Calculated properties

formula & symmetry & theory & remark & result \\
\hline
NaAgAu$_{2}$Ti$_{2}$O$_{6}$ & C2 & r2SCAN & - & total magnetic moment 0.00 μB/formula unit \\
Ta$_{5}$C$_{4}$N & R-3m & r2SCAN & - & magnetic moment per formula unit 0.00 μB \\
Tl$_{2}$PbMo$_{3}$Se$_{4}$ & P2$_{1}$/m & r2SCAN & - & magnetic moment per formula unit 0.00 μB \\
Sr$_{2}$V$_{2}$O$_{5}$ & Pnma & r2SCAN+U & the magnetic order is undecided & total magnetic moment 0.00 μB per formula unit \\
Ce$_{2}$Co$_{3}$Ga & P6$_{3}$/mmc & r2SCAN & - & total spin moment per formula unit 0.00 μB \\
SrCd$_{3}$O$_{4}$ & Cmmm & r2SCAN & - & net moment per formula unit 0.00 μB \\
RbNb$_{2}$O$_{4}$ & Amm2 & r2SCAN & - & net magnetic moment 0.00 μB per formula unit \\
Ca2NdRuO6 & Pc & r2SCAN & 4f moments left out & total magnetic moment per formula unit 0.00 μB \\
Rb$_{2}$CaTeO$_{4}$F$_{2}$ & I4/mmm & r2SCAN & - & net magnetic moment 0.00 μB per formula unit \\
LaPtTe & Pnma & PBE & - & net moment 0.00 μB/formula unit \\
rocksalt LaSb & Fm-3m & r2SCAN+rVV10 & - & magnetic moment 0.00 μB/formula unit \\
Ca$_{4}$YIr & I4/m & r2SCAN & - & net magnetic moment 0.00 μB per formula unit \\
Magnéli phase Ti$_{9}$O$_{17}$ & - & r2SCAN+U & - & total magnetic moment per formula unit 0.00 μB \\
ThMnCN & Pnma & r2SCAN+rVV10 & - & magnetic moment 0.00 μB per formula unit \\
KCrSeTe & R3m & LDA & another spin order may be lower & magnetic moment 3.0 μB/formula unit \\
MgFeGaO$_{4}$ & Imma & r2SCAN+U & - & total spin moment 0.00 μB per formula unit \\
Mn2BiCl & P4mm & TPSS & - & magnetic moment per formula unit 0.00 μB \\
TbCuGe & P6$_{3}$mc & HSE06 & other calculations of this phase find no net moment & total spin moment 6.03 μB per formula unit \\
RuCo$_{3}$ & P-6m2 & PBEsol & - & net moment m per formula unit 0.00 Bohr magnetons \\
Co$_{2}$Ni$_{2}$GeSi & P4mm & PBEsol+SOC & another spin order may be lower & net magnetic moment 0.70 μB/formula unit \\
La$_{2}$ScTiO$_{6}$ & P4/mmm & PBEsol & - & total spin moment 0.28 μB/formula unit \\
Cr2FePt9 & P4/mmm & LDA & - & net magnetic moment 9.71 μB per formula unit \\
Ti$_{9}$N & R-3m & r2SCAN & - & total magnetic moment 0.00 μB/formula unit \\
MnFeSe$_{2}$ & I-42d & HSE06 & - & total spin moment per formula unit 1.0 μB \\
Sc$_{2}$Pt$_{2}$In & P4/mbm & r2SCAN & - & total spin moment per formula unit 0.00 μB \\
LaCoF$_{6}$ & P4$_{2}$/mcm & PBE+U & another spin order may be lower & magnetic moment 4.0 μB per formula unit \\
V$_{6}$SiC$_{3}$ & P2$_{1}$/m & r2SCAN & - & total spin moment 0.00 μB per formula unit \\
Fe$_{5}$Ni$_{3}$ & Cmmm & PBEsol & - & net moment 13.91 μB/formula unit \\
Mg$_{3}$GeSbN$_{5}$ & P2$_{1}$ & r2SCAN+rVV10 & - & total magnetic moment per formula unit 0.00 μB \\
KPrS$_{2}$ & R-3m & PBEsol+D3(BJ)+U+SOC & other calculations of this phase find no net moment & magnetic moment per formula unit 1.94 μB \\
CeTh2O6 & I4/mmm & r2SCAN+rVV10 & - & net magnetic moment 0.00 μB per formula unit \\
AgSbSe$_{3}$ & Pnma & r2SCAN+rVV10 & - & magnetic moment 0.00 μB per formula unit \\